| formula | space group | case | functional | remark | result |
|---|---|---|---|---|---|
| Cr2PdPt6 | C2/m, #12 | - | r2SCAN meta-GGA | - | magnetic moment 0.0 μB/atom |
| NaLiCeS3 | P21/m | - | r2SCAN meta-GGA | - | mean Bader charge (Na) 0.86 e; mean Bader charge (Li) 0.91 e; mean Bader charge (Ce) 1.95 e; mean Bader charge (S) -1.24 e |
| K3Ta2AsSe11 | Cc, #9 | - | HSEsol | - | formation energy -0.8 eV/atom |
| CaLaCuTeS2 | Cmcm, #63 | - | r2SCAN+rVV10 | - | band centre from the valence band top (filled shells, Te 5s) -10.99 eV; electrons per atom (filled shells, Te 5p) 4.9; band centre from the valence band top (filled shells, Te 5p) -2.53 eV; electrons per atom (filled shells, S 3p) 4.9; band centre from the valence band top (filled shells, S 3p) -3.09 eV |
| HfTaIn4 | P4/mmm | - | r2SCAN-L | - | density of states within about 0.2 eV of the Fermi level 0.470 states/eV per atom |
| Ba3Ir(CN)3 | P63/m | - | r2SCAN meta-GGA | - | bulk over shear modulus 2.54; longitudinal sound speed 4.00 km/s; transverse sound speed 2.03 km/s; mean sound speed 2.28 km/s; Debye temperature 244 K; minimum lattice thermal conductivity 0.58 W/(m K) |
| Ba3HfZrTiO9 | P3m1, #156 | +2% (0001) biaxial strain | HSE06 hybrid DFT | - | theoretical band gap 3.9 eV |
| Ca2Y3Si3O13 | P63/m, #176 | - | r2SCAN shifted to the HSE06 gap | - | refractive index at long wavelengths 1.90; electronic permittivity 3.61; refractive index at 589 nm 1.86; birefringence at long wavelengths 0.120; birefringence at 589 nm 0.108; onset of direct absorption at 1 per μm 1.48 eV |
| LiCaYBr6 | P-31c, #163 | Br vacancy | r2SCAN+rVV10 with HSE06 band edges | - | zero phonon line (hole capture at charge 0) 4.05 eV; relaxation energy (hole capture at charge 0) 1.20 eV; mean phonon energy (hole capture at charge 0) 20 meV; lower bound on the Huang Rhys factor (hole capture at charge 0) 59.3; classical barrier to nonradiative capture (hole capture at charge 0) 1.68 eV; emission peak if radiative (hole capture at charge 0) 2.84 eV |
| PtSnSe | Pca21 | - | r2SCAN meta-GGA | - | field gradient Vzz (Sn) 20.6 ×10²¹ V/m²; field gradient's asymmetry (Sn) 0.04; field gradient Vzz (Se) -4.35 ×10²¹ V/m²; field gradient's asymmetry (Se) 0.36 |
| ZnSnVF6 | P-31c, #163 | - | r2SCAN+U | - | shear modulus 21.3 GPa; Young's modulus 58.2 GPa; Poisson ratio 0.37; density 4.49 g/cm³; hydrostatic bulk modulus 70.7 GPa; universal anisotropy index 1.1 |
| Dy6Ga3Sn7 | P-6, #174 | - | r2SCAN meta-GGA | 4f moments left out | magnetic moment 0.0 μB/atom |
| YGa2Ge | P4/mmm, #123 | - | r2SCAN meta-GGA | - | permittivity at 633 nm (ε1) -13; permittivity at 633 nm (ε2) 24 |
| Ca4CuAuN2 | Amm2 | - | r2SCAN meta-GGA | metallic, and in good metals electrons carry most of the heat | bulk over shear modulus 1.73; longitudinal sound speed 4.71 km/s; transverse sound speed 2.69 km/s; mean sound speed 2.99 km/s; Debye temperature 331 K; minimum lattice thermal conductivity 0.78 W/(m K) |
| K7O2Br3 | I4/mmm | - | r2SCAN+rVV10 | - | hole mass (in the ab plane) 1.3 m_e |
| V4CrCo | P4/mmm, #123 | - | r2SCAN meta-GGA | - | volume 13 Å³/atom |